Simulation summary

In the lab, VLuO4 (I41/amd) shows a thermal conductivity of 9.77 W/(m K) (zircon type, along c).
Task: estimate the HSE06 hybrid DFT result for zircon-type VLuO4 (temperature: 300).
Answer: lattice thermal conductivity along c at 300 K by the Boltzmann equation in HSE06 7.39 W/(m K)

Task: estimate the HSE06 hybrid DFT result for Be2TeSe [I-42d] (temperature: 300).
Answer: lattice thermal conductivity along c at 300 K by the Boltzmann equation in HSE06 47.53 W/(m K)

Task: estimate the HSE06 hybrid DFT result for rhombohedral Ga4ZnP4S [No. 160] (temperature: 300).
Answer: lattice thermal conductivity along c at 300 K by the Boltzmann equation in HSE06 31.89 W/(m K)

Task: estimate the HSE06 hybrid DFT result for tetragonal GaInPt2Ta2 [No. 115] (temperature: 300).
Answer: lattice thermal conductivity along c at 300 K by the Boltzmann equation in HSE06 17.03 W/(m K)